DFT results

| Compound | Space group | Case | Functional | Longitudinal modulus, as AMSET was given it [GPa] |
|---|---|---|---|---|
| InAl2P3 | Cc | - | strained cells' stresses (r2SCAN) | 143 |
| KSnSb | P63mc | temperature: 600, carriers: electrons, doping: 19 | r2SCAN meta-GGA | 44 |
| monoclinic ordered AgGaTe1.5Se0.5 | C2, No. 5 | - | strained cells' stresses (r2SCAN+rVV10) | 74 |
| hexagonal cadmium selenide | - | - | strained cells' stresses (r2SCAN+rVV10) | 73 |
| tetragonal Al5 Cu1 Te8 | P-42m, No. 111 | - | strained cells' stresses (r2SCAN+rVV10) | 69 |
| monoclinic Ag1 As1 Cu1 P3 | P21, No. 4 | temperature: 600, bands: hse06, carriers: holes, doping: 19 | strained cells' stresses (r2SCAN+rVV10) | 129 |
| tetragonal ordered Mg0.5Cd0.5Te | I-42d, No. 122 | temperature: 600, bands: hse06, carriers: electrons, doping: 19 | strained cells' stresses (r2SCAN) | 57 |